First-principles data

Task: estimate the r2SCAN with HSE06 band edges result for a Si atom occupying a Ga lattice site (Si_{Ga}) in magnesium gallate (MgGa2O4) [P4122, No. 91] (4b site (0.5, 0.24, 0), under growth conditions most favorable to the defect) (remark: further charges may be stable).
Answer: formation energy with Fermi level in mid gap -0.42 eV

Q: What does r2SCAN+rVV10 with HSE06 band edges give for the Te vacancy (V_{Te}) in ordered Ba0.5Ca0.5Te2 [P4/nbm, No. 125] (in the growth limit that most favours this defect)?
A: The formation energy with Fermi level in mid gap is 0.86 eV.

Q: What does r2SCAN+rVV10 with HSE06 band edges give for a F atom occupying a S lattice site (F_{S}) in PaRbS3 [Pm-3m, No. 221] (in the growth limit that most favours this defect)?
A: The formation energy with Fermi level in mid gap is 0.23 eV.

Task: estimate the r2SCAN with HSE06 band edges result for a Li atom occupying a Zn lattice site (Li_{Zn}) in ordered ZnSe0.25S0.75 [P-43m, No. 215] (in the growth limit that most favours this defect) (remark: further charges may be stable).
Answer: formation energy with Fermi level in mid gap -0.01 eV

Q: What does r2SCAN with HSE06 band edges give for an Ag antisite on the Ga site (Ag_{Ga}) in GaAgSiS4 [I-4, No. 82] (in the growth limit that most favours this defect)?
A: The formation energy with Fermi level in mid gap is 0.70 eV.

Task: estimate the r2SCAN+rVV10 with HSE06 band edges result for a F atom occupying a S lattice site (F_{S}) in W3Se4S2 [P-6m2, No. 187] (in the growth limit that most favours this defect) (remark: The perfect crystal gains by a distortion that a defect or a carrier set off in another calculation, so it is probably unstable at 0 K, and these numbers are for the undistorted form).
Answer: formation energy with Fermi level in mid gap 1.87 eV

Q: What does r2SCAN with HSE06 band edges give for a N atom occupying an O lattice site (N_{O}) in BGO (Bi4Ge3O12) [I-43d, No. 220] (in the growth limit that most favours this defect)?
A: The formation energy with Fermi level in mid gap is 2.45 eV.

Task: estimate the r2SCAN with HSE06 band edges result for the Cu vacancy (V_{Cu}) in 2H-copper(I) aluminate [P63/mmc, No. 194] (in the growth limit that most favours this defect).
Answer: formation energy with Fermi level in mid gap 0.21 eV